CrPt3 [I4/mmm], spins ferromagnetic by DFT (r2SCAN) (remark: doubtful: it includes the strain energy of another functional's geometry) => formation enthalpy -0.28 eV per atom
Pb₄S₂SeTe [P4mm] by DFT (PBEsol) => formation enthalpy -0.47 eV per atom
TiNbAs [P4/nmm] by DFT (PBEsol) => formation enthalpy -0.53 eV per atom
Ba₃Sc₂O₇ [I4/mmm] by MACE-MPA-0 (machine-learned potential) => formation enthalpy -2.90 eV per atom
Tl2HCl3 [P-1] by r2SCAN+rVV10 => formation enthalpy -0.98 eV per atom
Ga₈As₇P [F4̄3m] by DFT (r2SCAN) => formation enthalpy -0.46 eV per atom
MnGeO [Pmn2₁] by DFT (r2SCAN) => formation enthalpy -1.00 eV per atom
K2CaGeCl6 [R3] by r2SCAN+rVV10 => formation enthalpy -2.03 eV per atom